According to r2SCAN+D4, W₂Se₃S [P-6m2, No. 187] has a holes' least distance to the next band, among the states near their edge of 0.31 eV, a hole mass in the lightest direction of 0.79 mₑ, a holes' distance to the next band at their edge of 0.35 eV and a mean hole mass within the layers of 0.79 mₑ.
At the r2SCAN+D4 level, W₂MoTe₂Se₄ [Amm2, No. 38] shows a holes' least distance to the next band, among the states near their edge of 0.45 eV, a hole mass in the lightest direction of 0.57 mₑ, a hole mass in the heaviest direction of 6.22 mₑ, a holes' distance to the next band at their edge of 1.04 eV and a mean mass of the heavier carrier of 1.23 mₑ.
According to r2SCAN+D4, mercuric bromide (HgBr₂) [P-3m1, No. 164] has a holes' least distance to the next band, among the states near their edge of 0.00 eV, a hole mass in the lightest direction of 0.98 mₑ, a hole mass in the heaviest direction of 2.79 mₑ, a holes' distance to the next band at their edge of 0.00 eV and a mean electron mass within the layers of 0.29 mₑ.
At the r2SCAN+U level, rhombohedral lanthanum ferrite [R-3c, No. 167] shows a holes' least distance to the next band, among the states near their edge of 0.07 eV, a hole mass in the lightest direction of 0.98 mₑ, a hole mass in the heaviest direction of 1.16 mₑ and a holes' distance to the next band at their edge of 0.13 eV.